Formula & Space group & Case & Theory & Remark & Result \\
\hline
strontium metavanadate & C2/m, No. 12 & Cl-for-O substitution (Cl_O), atomic position 4i: 0.32, 0, 0.85 & r2SCAN with HSE06 band edges & further charges may be stable; The perfect crystal gains by a distortion that a defect or a carrier set off in another calculation, so it is probably unstable at 0 K, and these numbers are for the undistorted form & no-phonon line energy for hole trapping by the defect in charge state 0 2.52 eV; relaxation energy for hole capture in charge state 0 0.62 eV; mean phonon energy ħω for hole capture at q = 0 86 meV; lower bound on the electron–phonon coupling strength (Huang–Rhys S) for hole capture at defect charge 0 7.3; emission peak energy for radiative hole capture in charge state 0 1.90 eV \\
Co₂InSc & Pmma, No. 51 & - & r2SCAN & - & formation energy from the elements -0.28 eV per atom \\
LaO₈RbS₂ & P2/c, No. 13 & - & r2SCAN shifted to the HSE06 gap & - & refractive index (589 nm, 21° from c) 1.56; refractive index n_b at 589 nm 1.59; real part of the refractive index at 589 nm with the electric field 16° off the a axis 1.60 \\
Sr2LaRuO6 & R-3 & - & HSE06 & not the ground state & theoretical density 5.790 g/cm³; mean NN distance 2.104 angstrom; unit cell dimension a 6.004 angstrom; unit-cell parameter c 14.09 angstrom; average nearest-neighbor distance around Sr (CN = 9) 2.816 angstrom \\
magnesium orthotitanate & C2/m, No. 12 & - & r2SCAN+D3(BJ) & - & average volume per atom 11.5 Å³ per atom \\
ordered Hf₀.₅Zr₀.₂₅Ti₀.₂₅N & C2/m, No. 12 & ε_[100] = -2%, uniaxial & r2SCAN & - & maximum first-shell bond length around zirconium 2.265 angstrom; average transverse strain 0.553 % \\
AlNOZn & Pmc2₁, No. 26 & - & r2SCAN & - & conduction-band density-of-states effective mass 0.29 m0; N_c at room temperature 4e+18 cm^-3; CB1–CB2 separation 3.07 eV; effective mass of a hole (m*_h) 1.0 m0; hole DOS mass m_dh 3.0 m0; valence-band effective DOS at room temperature 1.3e+20 cm^-3 \\
Al₂InPd₃Y₃ & Amm2, No. 38 & - & r2SCAN & - & occupation n_4d per Y atom 2.0; barycentre of the filled part of the Y 4d band referenced to the Fermi energy -2.30 eV; occupation n_4d per Pd atom 9.3; barycentre of the filled part of the Pd 4d band referenced to the Fermi energy -3.60 eV; occupation n_5s per In atom 1.1; barycentre of the filled part of the In 5s band referenced to the Fermi energy -5.88 eV \\
FeN₃Np₂ & Immm, No. 71 & - & r2SCAN & - & mean imaginary part of the interband dielectric function from 800 to 2500 nm 20 \\
Ga₂InSn₂ & I4/mmm, No. 139 & 119Sn Mössbauer parameters & r2SCAN & - & isomer shift (IS) at the Sn site relative to CaSnO₃ or SnO₂ 2.53 mm/s; Mössbauer quadrupole splitting of tin 0.66 mm/s; V_zz(Sn) -8.01 ×10²¹ V/m²; η of the EFG at Sn 0.00 \\
MgGeP₂(110) [I4̄2d] on YScO₃(100) [Pnma] & - & - & r2SCAN+rVV10 & - & interfacial work of separation 1.48 J m-2; smallest cross-interface atomic separation 1.86 angstrom; interface dipole potential 1.20 eV \\
HfNi₂Ga/3C-SiC(110) Schottky contact & - & - & r2SCAN with HSE06 band edges & this method failed its lab check & electron injection barrier 0.97 eV; hole injection barrier 1.25 eV \\
SeZr₂ & Pnnm, No. 58 & - & r2SCAN & - & formation energy from the elements -1.06 eV per atom \\
AuPt₂Sn₄ & R3̄m, No. 166 & ε_biax = +3% in the (0001) plane & TPSS & - & calculated bandgap 0.00 eV \\
Ge₄Ir₃Rh & Pm, No. 6 & - & r2SCAN & - & mean imaginary part of the interband dielectric function from 800 to 2500 nm 12 \\
CaHfMg₁₄ & P4/mmm, No. 123 & - & r2SCAN & - & reflectivity (450 nm) 78 %; reflectivity (550 nm) 77 %; reflectivity (633 nm) 77 %; reflectivity (650 nm) 78 % \\
InO₅V₂ & Cmcm, No. 63 & - & r2SCAN+U & - & spontaneous magnetization 0.36 T; electron spin polarisation at ε_F 100 % \\
As₂PdZr₆ & P6̄2m, No. 189 & - & r2SCAN & - & interband contribution to ε_2 at 3 eV 13; interband contribution to ε_2 at 5 eV 11 \\
CuPS & Pnma, No. 62 & (100) surface plane & r2SCAN & - & surface energy 0.47 J m-2 \\
MgPd₃ & P6₃/mmc, No. 194 & - & r2SCAN & - & net magnetic moment μ 0.04 μB/atom \\
B₃Cd₅ClO₉ & Cm, No. 8 & - & r2SCAN & - & max. EO coefficient r_ij 3.54 pm/V; maximum n³r 24.6 pm/V; maximum electro-optic figure of merit n³r/ε (ε along the field) 1.86 pm/V \\
AuSnTiZn & Pmmm, No. 47 & - & vdW-DF & - & lowest q = 0 optical phonon frequency ν_opt (minus sign if imaginary) 41.51 cm-1 \\
Au₂BaGe₂ & I4/mmm, No. 139 & - & r2SCAN & - & occupation n_5p per Ba atom 6.0; barycentre of the filled part of the Ba 5p band referenced to the Fermi energy -13.39 eV; occupation n_5d per Au atom 9.7; barycentre of the filled part of the Au 5d band referenced to the Fermi energy -4.75 eV; occupation n_4s per Ge atom 1.6; barycentre of the filled part of the Ge 4s band referenced to the Fermi energy -8.42 eV \\
Pt3NiSe8 & R-3m & Co substituting for Pt, 1 in 12 & SevenNet-l3i5 (machine-learned potential) & doubtful: it includes the strain energy of another functional's geometry & substitution energy E_sub 0.45 eV \\
ClSV & Pmmn, No. 59 & - & HSE06+D3 & - & net magnetic moment μ 0.67 μB/atom \\
rhombohedral antimony triiodide & R3̄, No. 148 & Zr-for-Sb substitution (Zr_Sb) & r2SCAN+rVV10 with HSE06 band edges & - & no-phonon line energy for hole trapping by the defect in charge state 0 1.77 eV; relaxation energy for hole capture in charge state 0 0.28 eV; mean phonon energy ħω for hole capture at q = 0 15 meV; lower bound on the electron–phonon coupling strength (Huang–Rhys S) for hole capture at defect charge 0 19.4; ΔE_b (classical, nonradiative hole capture, q = 0) 1.97 eV; emission peak energy for radiative hole capture in charge state 0 1.49 eV \\
β-gallium oxide & C2/m, No. 12 & Co in an interstitial position (Coᵢ) & r2SCAN with HSE06 band edges & further charges may be stable & E(+/0) - E_VBM 4.03 eV; E_CBM - E(+/0) 0.15 eV \\
ordered Ti₂CS₀.₅Se₀.₅ & P6̄m2, No. 187 & - & vdW-DF2 & - & calculated bandgap 0.00 eV \\
Pd₂Zn & I4/mmm, No. 139 & - & LDA & - & theoretical density 11.38 g/cm³; E_hull (compound itself excluded from the hull) 11 meV/atom; total density of states (TDOS) at E_F 0.31 per eV per atom \\
AlMnPt & P6₃/mmc, No. 194 & - & BEEF-vdW & - & average volume per atom 15.1 Å³ per atom \\
Ga₂SnTe & I4̄2d, No. 122 & - & HSE06 with spin–orbit coupling & - & thermoelectric power of the undoped crystal at room temperature -740 μV/K; thermoelectric power of the undoped crystal at 600 K -369 μV/K; thermoelectric power of the undoped crystal at 900 K -278 μV/K \\
ordered Ba₂Sb₀.₅P₀.₅ & P4/mmm, No. 123 & 121Sb Mössbauer parameters & r2SCAN+rVV10 & - & Sb Mössbauer isomer shift with respect to InSb 1.22 mm/s; antimony nuclear quadrupole coupling e²Qq 0.30 mm/s; V_zz(Sb) -0.68 ×10²¹ V/m²; η of the EFG at Sb 0.00 \\